First-principles data

According to DFT (r2SCAN), SrWON2 (space group Pca2_1, No. 29) has an average Bader volume of Sr of 15.7 Å³, an average Bader volume of W of 9.8 Å³, an average Bader volume of O of 12.4 Å³ and an average Bader volume of N of 13.6 Å³.
At the DFT (r2SCAN) level, CaLaAgSe3 (space group P2_1/m, No. 11) shows an electron band mass of 0.51 m_e.
According to r²SCAN+rVV10 with HSE06 band edges, cubic InSb (111)A with a cubic Na2S (111) overlayer, coincidence cell 2 has a valence band discontinuity ΔEv (positive if higher in Na2S) of -2.31 eV and a conduction band discontinuity ΔEc (positive if higher in Na2S) of 1.19 eV.
At the DFT (PBEsol) level, InFeB2O6 (space group R-3, No. 148) (120° spiral spin structure) shows a highest spin magnetic moment among all atomic sites of 4.002 μ_B and an energy relative to the FM-initialized state of -44.31 meV per Fe atom.
According to DFT (r2SCAN), ordered Mg0.25Zn1.75Rh (space group P-1, No. 2) has a Fermi-level density of states of 0.31 per eV per atom.
According to hybrid DFT (HSE06), Sr6BiSb2P (space group P2_1/c, No. 14) has a calculated smallest direct gap of 1.20 eV, a bandgap calculated with spin–orbit coupling (SOC) of 0.97 eV and a calculated minimum vertical band gap in the presence of SOC of 1.02 eV.
According to DFT (r2SCAN), Li4MnI6F (space group F-43m, No. 216) has an average spin moment per Mn atom including induced moments of 4 μ_B.
According to DFT (r2SCAN), Sc3NpS6 (space group P2_1/m, No. 11) has a cell volume per atom of 20.7 Å³/atom.
According to DFT (r2SCAN), YAg2Zn2 (space group I4/mmm, No. 139) (+1.2% (110) biaxial strain) has a cell volume per atom of 19.5 Å³/atom.
According to hybrid DFT (HSE06), magnesium boronitride (space group P6_3/m, No. 176) has a high-frequency dielectric constant of 4.57, a refr. index of 2.14, a birefringence of 0.217, a reflectivity below the band gap of 0.131 and an electronic polarizability αe of 9.15 Å³ per formula unit.
At the Boltzmann equation in r²SCAN level, ordered InSb0.5P0.5 (space group R3m, No. 160) (remark: without scattering by electrons; metallic, and in good metals electrons carry most of the heat; the lattice part leaves out scattering by electrons, so may be too high) shows a lattice thermal conductivity anisotropy ratio κ_max/κ_min at 300 K (BTE, r2SCAN) of 1.24, a smallest principal value of the lattice thermal conductivity tensor at 300 K from the Boltzmann transport equation with r²SCAN of 11.26 W/mK and a directionally averaged lattice contribution to the thermal conductivity at 300 K (DFT, r2SCAN) of 13.1 W/mK.
According to DFT (r2SCAN), ordered W0.25Mo0.75 (space group Fm-3m, No. 225) (remark: without LO-TO splitting) has a highest-frequency Γ mode without LO–TO splitting of 231 cm⁻¹.